Calculated properties

Ca6SiO8 (space group Fm-3m, cubic) / the study of doping limits (r2SCAN, against HSE06's band edges) / n-type Fermi-level limit below E_C: -0.27 eV / p-type pinning level E_pin − E_VBM: 1.72 eV